First-principles data

AlB2-type titanium diboride in No. 191
functional: MS2
volume of the unit cell (Z = 1): 25.44 Å³